Calculated properties

LiMo3O8 (space group C2/m, no. 12) by r2SCAN meta-GGA → unit cell volume 325.7 Å³, number of formula units Z 2